Simulation summary

Formula, Space group, Theory, Result
LuBiO3, R3c, PBEsol, "unit-cell volume (hexagonal axes, 30 atoms) 445.6 Å³"
CdZnTe2, P-4m2, r2SCAN, volume of the conventional unit cell 127.1 Å³; number of formula units Z 1